First-principles data

Ti2PtCuGa2 (space group P-6m2, hexagonal) by r²SCAN => reflectivity at 450 nm 47 %, reflectivity at 550 nm 51 %, reflectivity at 633 nm 54 %, reflectivity at 650 nm 55 %
Ti3CoPt2 (space group P4/mmm, tetragonal) by r²SCAN => reflectivity at 450 nm 47 %, reflectivity at 550 nm 51 %, reflectivity at 633 nm 57 %, reflectivity at 650 nm 58 %
CuTaNbS4 (space group P3m1) by r2SCAN+rVV10 => reflectivity at 450 nm 35 %, reflectivity at 550 nm 35 %, reflectivity at 633 nm 36 %, reflectivity at 650 nm 36 %
YMg4Rh5 (space group P4/mmm, tetragonal) by r²SCAN => reflectivity at 450 nm 48 %, reflectivity at 550 nm 55 %, reflectivity at 633 nm 59 %, reflectivity at 650 nm 60 %
SrIr4Sn6 (space group I-42m, tetragonal) by r²SCAN => reflectivity at 450 nm 47 %, reflectivity at 550 nm 50 %, reflectivity at 633 nm 43 %, reflectivity at 650 nm 42 %